BAl₆Sb₃As₄ (C2/m) was studied in DFT-r2SCAN, where its average B-site bond length (6 nearest neighbors) equals 2.563 Å.